r2SCAN meta-GGA gives Ca6N2Se3 (R-3c) (at 300 K) a cutoff frequency for 50% of the phonon heat transport in 100 nm grains of 67 cm^-1 and a cutoff frequency for 90% of the phonon heat transport in 100 nm grains of 218 cm^-1.
r2SCAN meta-GGA gives CaMoO6Sr2 (P21/c) (at 300 K) a cutoff frequency for 50% of the phonon heat transport in 100 nm grains of 67 cm^-1 and a cutoff frequency for 90% of the phonon heat transport in 100 nm grains of 263 cm^-1.
r2SCAN meta-GGA predicts that CrS3Y (Pnma) (at 600 K) has a cutoff frequency for 50% of the phonon heat transport in 100 nm grains of 74 cm^-1 and a cutoff frequency for 90% of the phonon heat transport in 100 nm grains of 245 cm^-1.
r²SCAN+rVV10 predicts that AlCrS3 (Cmc21) (at 300 K) has a cutoff frequency for 50% of the phonon heat transport in 100 nm grains of 106 cm^-1 and a cutoff frequency for 90% of the phonon heat transport in 100 nm grains of 187 cm^-1.
r²SCAN+U predicts that dimolybdenum trioxide (Mo2O3) (R-3c) (at 600 K) has a cutoff frequency for 50% of the phonon heat transport in 100 nm grains of 98 cm^-1 and a cutoff frequency for 90% of the phonon heat transport in 100 nm grains of 217 cm^-1.
r2SCAN meta-GGA predicts that NbO7Y3 (C2221) (at 300 K) has a cutoff frequency for 50% of the phonon heat transport in 100 nm grains of 79 cm^-1 and a cutoff frequency for 90% of the phonon heat transport in 100 nm grains of 306 cm^-1.
r2SCAN meta-GGA gives ordered CuIn0.75Al0.25Se2 (P1) (at 300 K) a cutoff frequency for 50% of the phonon heat transport in 100 nm grains of 36 cm^-1 and a cutoff frequency for 90% of the phonon heat transport in 100 nm grains of 73 cm^-1.
r2SCAN meta-GGA gives GdP5 (P21/m) (at 300 K) a cutoff frequency for 50% of the phonon heat transport in 100 nm grains of 70 cm^-1 and a cutoff frequency for 90% of the phonon heat transport in 100 nm grains of 170 cm^-1.
r2SCAN meta-GGA predicts that BaPtTeO6 (P312) (at 600 K) has a cutoff frequency for 50% of the phonon heat transport in 100 nm grains of 77 cm^-1 and a cutoff frequency for 90% of the phonon heat transport in 100 nm grains of 215 cm^-1.
r²SCAN+rVV10 gives Bi2Sb2Te3Se3 (R3m) (at 300 K) a cutoff frequency for 50% of the phonon heat transport in 100 nm grains of 30 cm^-1 and a cutoff frequency for 90% of the phonon heat transport in 100 nm grains of 107 cm^-1.
r²SCAN+rVV10 predicts that Rb2LiVS4 (Fddd) (at 300 K) has a cutoff frequency for 50% of the phonon heat transport in 100 nm grains of 54 cm^-1 and a cutoff frequency for 90% of the phonon heat transport in 100 nm grains of 447 cm^-1.
r2SCAN meta-GGA gives IrLuO6Sr2 (P21/c) (at 600 K) a cutoff frequency for 50% of the phonon heat transport in 100 nm grains of 66 cm^-1 and a cutoff frequency for 90% of the phonon heat transport in 100 nm grains of 194 cm^-1.
r²SCAN+rVV10 predicts that SrCaSe2 (R-3m) (at 600 K) has a cutoff frequency for 50% of the phonon heat transport in 100 nm grains of 81 cm^-1 and a cutoff frequency for 90% of the phonon heat transport in 100 nm grains of 133 cm^-1.
r²SCAN+U predicts that NaHoNiWO6 (P21) (at 300 K) has a cutoff frequency for 50% of the phonon heat transport in 100 nm grains of 60 cm^-1 and a cutoff frequency for 90% of the phonon heat transport in 100 nm grains of 187 cm^-1.
r2SCAN meta-GGA gives BaNd2O5Pd (P4/mbm) (at 600 K) a cutoff frequency for 50% of the phonon heat transport in 100 nm grains of 78 cm^-1 and a cutoff frequency for 90% of the phonon heat transport in 100 nm grains of 377 cm^-1.
r²SCAN+rVV10 gives AcITl (R-3m) (at 600 K) a cutoff frequency for 50% of the phonon heat transport in 100 nm grains of 28 cm^-1 and a cutoff frequency for 90% of the phonon heat transport in 100 nm grains of 87 cm^-1.
r2SCAN meta-GGA gives Al2As4Ca3 (Pnnm) (at 600 K) a cutoff frequency for 50% of the phonon heat transport in 100 nm grains of 74 cm^-1 and a cutoff frequency for 90% of the phonon heat transport in 100 nm grains of 179 cm^-1.
r²SCAN+U predicts that MgNi2O3 (P-3m1) (at 300 K) has a cutoff frequency for 50% of the phonon heat transport in 100 nm grains of 162 cm^-1 and a cutoff frequency for 90% of the phonon heat transport in 100 nm grains of 365 cm^-1.
r²SCAN+rVV10 gives F2O6P2Sn (P-3) (at 300 K) a cutoff frequency for 50% of the phonon heat transport in 100 nm grains of 68 cm^-1 and a cutoff frequency for 90% of the phonon heat transport in 100 nm grains of 180 cm^-1.
r²SCAN+rVV10 predicts that ScSe2Tl (R-3m) (at 300 K) has a cutoff frequency for 50% of the phonon heat transport in 100 nm grains of 92 cm^-1 and a cutoff frequency for 90% of the phonon heat transport in 100 nm grains of 236 cm^-1.
r2SCAN meta-GGA gives Mg2MoN4Zn (I-42m) (at 600 K) a cutoff frequency for 50% of the phonon heat transport in 100 nm grains of 96 cm^-1 and a cutoff frequency for 90% of the phonon heat transport in 100 nm grains of 249 cm^-1.
r²SCAN+rVV10 predicts that ClNdTe (P4/nmm) (at 600 K) has a cutoff frequency for 50% of the phonon heat transport in 100 nm grains of 75 cm^-1 and a cutoff frequency for 90% of the phonon heat transport in 100 nm grains of 198 cm^-1.
r²SCAN+rVV10 predicts that HgLiO4P (P-421m) (at 600 K) has a cutoff frequency for 50% of the phonon heat transport in 100 nm grains of 58 cm^-1 and a cutoff frequency for 90% of the phonon heat transport in 100 nm grains of 337 cm^-1.
r2SCAN meta-GGA predicts that magnesium difluoride (MgF2) (I41/amd) (at 300 K) has a cutoff frequency for 50% of the phonon heat transport in 100 nm grains of 135 cm^-1 and a cutoff frequency for 90% of the phonon heat transport in 100 nm grains of 317 cm^-1.
r²SCAN+rVV10 predicts that HITeTh (R3m) (at 300 K) has a cutoff frequency for 50% of the phonon heat transport in 100 nm grains of 50 cm^-1 and a cutoff frequency for 90% of the phonon heat transport in 100 nm grains of 94 cm^-1.
r2SCAN meta-GGA predicts that La2MgO6Pd (P21/c) (at 600 K) has a cutoff frequency for 50% of the phonon heat transport in 100 nm grains of 62 cm^-1 and a cutoff frequency for 90% of the phonon heat transport in 100 nm grains of 317 cm^-1.
r²SCAN+rVV10 predicts that Br2NbS2 (P-1) (at 300 K) has a cutoff frequency for 50% of the phonon heat transport in 100 nm grains of 50 cm^-1 and a cutoff frequency for 90% of the phonon heat transport in 100 nm grains of 108 cm^-1.
r²SCAN+rVV10 gives AlGePSr2 (P21/m) (at 300 K) a cutoff frequency for 50% of the phonon heat transport in 100 nm grains of 62 cm^-1 and a cutoff frequency for 90% of the phonon heat transport in 100 nm grains of 126 cm^-1.
r2SCAN meta-GGA predicts that NOTe2Y3 (Pnma) (at 300 K) has a cutoff frequency for 50% of the phonon heat transport in 100 nm grains of 61 cm^-1 and a cutoff frequency for 90% of the phonon heat transport in 100 nm grains of 180 cm^-1.
r2SCAN meta-GGA predicts that layered double perovskite CuLa2O6Sn (at 600 K) has a cutoff frequency for 50% of the phonon heat transport in 100 nm grains of 52 cm^-1 and a cutoff frequency for 90% of the phonon heat transport in 100 nm grains of 384 cm^-1.
r2SCAN meta-GGA predicts that Ba2Hf7O16 (R-3) (at 600 K) has a cutoff frequency for 50% of the phonon heat transport in 100 nm grains of 68 cm^-1 and a cutoff frequency for 90% of the phonon heat transport in 100 nm grains of 235 cm^-1.
r2SCAN meta-GGA predicts that RbCuF3 (I4/mcm) (at 300 K) has a cutoff frequency for 50% of the phonon heat transport in 100 nm grains of 76 cm^-1 and a cutoff frequency for 90% of the phonon heat transport in 100 nm grains of 299 cm^-1.